Calculated properties

When TaNbC2 (P-6m2) (at 5 GPa) is calculated with PBEsol+DMFT, the electronic specific-heat coefficient γ is 3.436 mJ/(mol K²).